Within r²SCAN with HSE06 band edges, V2AlC on a 6H-SiC (000-1) substrate (remark: this method failed its lab check) is found to have a barrier height ΦBn of 0.49 eV and a barrier height ΦBp of 2.42 eV.

Pd3B on a GaAs (001) substrate was studied in r²SCAN with HSE06 band edges (remark: this method failed its lab check), where its barrier height ΦBn equals 0.69 eV and its barrier height ΦBp equals 0.54 eV.

a cubic TiW (100) [bcc (100)] contact to tetragonal SnO2 (100) was studied in r²SCAN+rVV10 with HSE06 band edges (remark: this method failed a lab check: a barrier's change between two metals on one substrate), where its barrier height ΦBn equals -0.72 eV and its barrier height ΦBp equals 3.57 eV.

Within r²SCAN with HSE06 band edges, ScRh on a Si (111) substrate (remark: this method failed its lab check) is found to have a barrier height ΦBn of 0.40 eV and a barrier height ΦBp of 0.72 eV.